Calculated properties

Task: estimate the HSE12s result for orthorhombic HfTiNi2W2 in #44 (remark: doubtful: the cell and its end members may not have kept one structure).
Answer: energy of mixing ΔE_mix (reference states: HfTiNi4 and HfTiW4, both in space group F-43m) 210.2 meV/atom